At the r2SCAN+rVV10 level, C₂₂H₂₆N₄O₄ (No. 2) shows an elastic constant (C24) of -1.4 GPa, an elastic constant (C25) of -2.7 GPa, an elastic constant (C26) of -2.1 GPa, an elastic constant (C34) of 6.9 GPa, an elastic constant (C35) of -22.5 GPa and an elastic constant (C36) of -5.1 GPa.
According to r2SCAN+U, Cr₃BO₆ (No. 62) has an elastic constant (C44) of 155 GPa, an elastic constant (C55) of 137 GPa and an elastic constant (C66) of 112 GPa.
At the r²SCAN level, Ag₄Sr₂SbAs₃ (No. 115) shows an elastic constant (C11) of 88.1 GPa, an elastic constant (C12) of 51.7 GPa, an elastic constant (C13) of 50.4 GPa, an elastic constant (C33) of 99.1 GPa and an elastic constant (C66) of 21.3 GPa.
At the r²SCAN level, Ag₂RhCa₈ (No. 12) shows an elastic constant (C46) of -0.3 GPa.
According to r²SCAN, Y₃O₄Br (No. 63) has an elastic constant (C11) of 173 GPa, an elastic constant (C12) of 73.4 GPa, an elastic constant (C13) of 67.7 GPa, an elastic constant (C22) of 195 GPa, an elastic constant (C23) of 79.8 GPa and an elastic constant (C33) of 205 GPa.
According to r²SCAN, YFeCoB2 (I-4m2) has an elastic constant (C11) of 360 GPa, an elastic constant (C12) of 74.0 GPa, an elastic constant (C13) of 69.0 GPa, an elastic constant (C33) of 223 GPa, an elastic constant (C44) of 73.0 GPa and an elastic constant (C66) of 145 GPa.
According to r2SCAN+rVV10, TiAsTe₄ (No. 12) has an elastic constant (C46) of -5.3 GPa.
At the r²SCAN level, Y₄Na₅Si₄O₁₆F (No. 82) shows an elastic constant (C11) of 183 GPa, an elastic constant (C12) of 84.5 GPa, an elastic constant (C13) of 73.9 GPa, an elastic constant (C33) of 218 GPa, an elastic constant (C44) of 54.9 GPa and an elastic constant (C66) of 49.6 GPa.
At the r2SCAN+rVV10 level, C₂₄H₂₄N₆O₈S₂Zn (No. 2) shows an elastic constant (C24) of -0.7 GPa, an elastic constant (C25) of 3.5 GPa, an elastic constant (C26) of -3.0 GPa, an elastic constant (C34) of -28.7 GPa, an elastic constant (C35) of 35.0 GPa and an elastic constant (C36) of -10.7 GPa.
According to r2SCAN+rVV10, Ba₄As₂S (No. 122) has an elastic constant (C11) of 76.4 GPa, an elastic constant (C12) of 16.6 GPa, an elastic constant (C13) of 15.4 GPa, an elastic constant (C33) of 66.3 GPa, an elastic constant (C44) of 16.4 GPa and an elastic constant (C66) of 17.3 GPa.
At the r²SCAN level, AgMgSc₂ (No. 123) shows an elastic constant (C11) of 95.6 GPa, an elastic constant (C12) of 61.0 GPa, an elastic constant (C13) of 48.8 GPa, an elastic constant (C33) of 79.1 GPa, an elastic constant (C44) of 49.8 GPa and an elastic constant (C66) of 54.9 GPa.
According to r²SCAN, Zn₂Ag₃Ca₃ (No. 63) has an elastic constant (C44) of 19.1 GPa, an elastic constant (C55) of 20.0 GPa and an elastic constant (C66) of 19.7 GPa.
At the r²SCAN level, ScMnFeGe2 (I-4m2) shows an elastic constant (C11) of 132 GPa, an elastic constant (C12) of 78.2 GPa, an elastic constant (C13) of 60.8 GPa, an elastic constant (C33) of 215 GPa, an elastic constant (C44) of 57.6 GPa and an elastic constant (C66) of 74.7 GPa.
At the r²SCAN level, Cu₉Mn₃Pr₂P₇ (No. 174) shows an elastic constant (C11) of 197 GPa, an elastic constant (C12) of 73.1 GPa, an elastic constant (C13) of 71.8 GPa, an elastic constant (C33) of 208 GPa and an elastic constant (C44) of 52.6 GPa.
At the r2SCAN+rVV10 level, NiTa₂S₆ (No. 12) shows an elastic constant (C11) of 39.7 GPa, an elastic constant (C12) of 13.0 GPa, an elastic constant (C13) of 19.3 GPa, an elastic constant (C22) of 210 GPa, an elastic constant (C23) of 32.4 GPa and an elastic constant (C33) of 188 GPa.
According to r²SCAN, Ga₂ZnSc₈ (No. 12) has an elastic constant (C11) of 93.1 GPa, an elastic constant (C12) of 47.9 GPa, an elastic constant (C13) of 43.8 GPa, an elastic constant (C22) of 120 GPa, an elastic constant (C23) of 52.4 GPa and an elastic constant (C33) of 98.1 GPa.